{"compound": "Al2 As1 Ga1 P2", "space_group": "I-4m2", "method": "DFT-PBEsol", "ρ [g/cc]": 3.412, "⟨dNN⟩ [Å]": 2.384, "unit-cell parameter a [Å]": 3.908, "c-axis length [Å]": 16.60, "⟨d⟩ from the Al site to its 4 NNs [Å]": 2.405}
{"compound": "Cu1 H4 O4 Pb1", "space_group": "Pc", "method": "r²SCAN+rVV10", "ρ [g/cc]": 5.48, "formation energy ΔEcp relative to the most competing phases [meV per atom]": 41, "crystal binding energy relative to isolated atoms [eV per atom]": 3.81}
{"compound": "C3H7O3Br", "space_group": "P1", "method": "DFT-r2SCAN", "ρ [g/cc]": 1.71, "formation energy ΔEcp relative to the most competing phases [meV per atom]": 358, "crystal binding energy relative to isolated atoms [eV per atom]": 3.89}
{"compound": "HgCd(SeCN)4", "space_group": "I-4", "method": "DFT-r2SCAN", "ρ [g/cc]": 3.79, "formation energy ΔEcp relative to the most competing phases [meV per atom]": 392, "crystal binding energy relative to isolated atoms [eV per atom]": 4.13}
{"compound": "B1 Gd1 N2", "space_group": "R-3m", "method": "DFT-PBE", "ρ [g/cc]": 5.46, "formation energy ΔEcp relative to the most competing phases [meV per atom]": 101, "crystal binding energy relative to isolated atoms [eV per atom]": 6.43, "measured": "B1 Gd1 N2 (rhombohedral, R-3c): density = 7.06 g/cm³ (X-ray density, X-ray diffraction)"}
{"compound": "Br1 La1 Se1", "space_group": "Pnma", "method": "r²SCAN+rVV10", "ρ [g/cc]": 5.83, "formation energy ΔEcp relative to the most competing phases [meV per atom]": 33, "crystal binding energy relative to isolated atoms [eV per atom]": 5.10}
{"compound": "NaNi2F6", "space_group": "C2", "method": "r²SCAN+rVV10", "ρ [g/cc]": 3.96, "formation energy ΔEcp relative to the most competing phases [meV per atom]": 18, "crystal binding energy relative to isolated atoms [eV per atom]": 4.14}
{"compound": "SrAgPb", "space_group": "P63/mmc", "method": "r²SCAN+rVV10", "ρ [g/cc]": 7.98, "formation energy ΔEcp relative to the most competing phases [meV per atom]": 58, "crystal binding energy relative to isolated atoms [eV per atom]": 3.18, "DOS(EF) [per eV per atom]": 0.47}
{"compound": "B4 Ge1 Sc1 V2", "space_group": "P3m1", "method": "DFT-r2SCAN", "ρ [g/cc]": 5.28, "crystal binding energy relative to isolated atoms [eV per atom]": 5.99, "DOS(EF) [per eV per atom]": 0.43}
{"compound": "Li1 Nb2 O5", "space_group": "Cc", "method": "DFT-r2SCAN", "ρ [g/cc]": 4.96, "crystal binding energy relative to isolated atoms [eV per atom]": 6.30, "DOS(EF) [per eV per atom]": 0.037}
{"compound": "Pt2 Ra1", "space_group": "Fd-3m", "method": "DFT-r2SCAN", "ρ [g/cc]": 15.31, "formation energy ΔEcp relative to the most competing phases [meV per atom]": 29, "crystal binding energy relative to isolated atoms [eV per atom]": 4.96, "DOS(EF) [per eV per atom]": 0.49}
{"compound": "F1 Fe4 O9 P1 Si1", "space_group": "Pmn21", "method": "r²SCAN+U", "ρ [g/cc]": 4.04, "formation energy ΔEcp relative to the most competing phases [meV per atom]": 42}